Computed values

r²SCAN gives TiRhCuGa in F-43m a unscreened plasma energy of free electrons of 3.85 eV, a lowest plasmon of 14.93 eV, a sunlight absorbed by an opaque piece of 48 %, a daylight through a 10 nm film of 24 % and a mean interband ε2 from 800 to 2500 nm of 17.